Calculated properties

r2SCAN+rVV10 run on CuP4S3I (P-1) finished: density = 3.04 g/cm³, energy above competing phases = 14 meV/atom, cohesive energy = 3.43 eV/atom
r2SCAN run on Sr2TiIrO6 (C2/m) finished: density = 7.04 g/cm³, energy above competing phases = -8 meV/atom, cohesive energy = 5.90 eV/atom, states at Fermi level = 0.28 per eV per atom